Computed values

Calculations on KLuTe4 in P4/nbm with r2SCAN yield a cell volume V (12 atoms) of 403.6 Å³ and a volume per atom of 33.64 Å³. Calculations on HfNb3S8 in P-3m1 with GFN1-xTB (tight binding) (remark: doubtful: it relaxed to a cell whose proportions differ from the given one's by over 8%) yield a cell volume V (12 atoms) of 202.0 Å³. Calculations on SnSi₂O₆ in C2 with rigid-ion Morse (force field) yield a cell volume V (18 atoms) of 266.8 Å³. With CHGNet 0.3.0 (machine-learned potential), we obtain for gallium arsenide in R3̄m a cell volume V (hexagonal axes) of 296.2 Å³ and a number of formula units Z of 6. With r2SCAN+rVV10, we obtain for Tl(IO₃)(SeO₄) in P1̄ a cell volume V (20 atoms) of 293.4 Å³. With r2SCAN, we obtain for MoGeO₂ in C2/m a cell volume V (Z = 2) of 94.12 Å³. Calculations on germanium disulfide in P2₁/c with r2SCAN+rVV10 yield a cell volume V of 290.0 Å³, a number of atoms in the cell of 12 and a volume per atom of 24.17 Å³. Calculations on Ag₂FeSnTe₄ in I4̄2m with r2SCAN yield a cell volume V (Z = 2) of 511.0 Å³. With PBE, we obtain for Si4C3Ge in P-43m a cell volume V of 102.8 Å³ and a number of formula units Z of 1. Calculations on Zr₂PdSb₃ in P4̄m2 with r2SCAN yield a cell volume V (6 atoms) of 135.2 Å³. Calculations on TiMoN₂ in P6̄m2 with PBEsol yield a cell volume V (Z = 1) of 44.62 Å³ and a volume per atom of 11.15 Å³. With MACE-MPA-0 (machine-learned potential), we obtain for Zn₃In₂Se₆ in R3 a cell volume V (hexagonal axes) of 883.9 Å³ and a number of atoms in the cell of 33. Calculations on ScAlN₂ in Cm with r2SCAN yield a cell volume V of 237.6 Å³, a number of formula units Z of 6 and a volume per atom of 9.902 Å³. Calculations on HS in P6₃mc with LDA yield a cell volume V (Z = 2) of 46.70 Å³ and a volume per atom of 11.67 Å³. With r2SCAN+rVV10, we obtain for ScP3O9 in Cc a cell volume V (156 atoms) of 2020 Å³. Calculations on CsBaSb in Pnma with r2SCAN yield a cell volume V (12 atoms) of 583.6 Å³. With EAM (force field), we obtain for Pt3PdNi4 in Pmm2 a cell volume V of 102.1 Å³ and a number of formula units Z of 1. With PET-OMat-S (machine-learned potential), we obtain for TiCoNiAl in P4mm a cell volume V of 50.98 Å³ and a number of formula units Z of 1. With r2SCAN+rVV10, we obtain for GeSn₂Se₆ in C2/m a cell volume V (18 atoms) of 456.0 Å³. With r2SCAN, we obtain for LiInCr4O8 in F-43m a cell volume V (Z = 4) of 596.4 Å³. With BEEF-vdW, we obtain for ZrIrCuZn in I4̄m2 a cell volume V (8 atoms) of 127.0 Å³. Calculations on Sr₇CaMn₄Sb₄O₂₄ in I4̄ with HSE06 yield a cell volume V of 985.6 Å³, a number of formula units Z of 2 and a volume per atom of 12.32 Å³. With revTPSS, we obtain for cubic strontium disilicide a cell volume V of 277.7 Å³, a number of formula units Z of 4 and a volume per atom of 23.14 Å³. With r2SCAN, we obtain for Sc₂MnGa₈ in P4/mmm a cell volume V of 184.0 Å³ and a number of formula units Z of 1.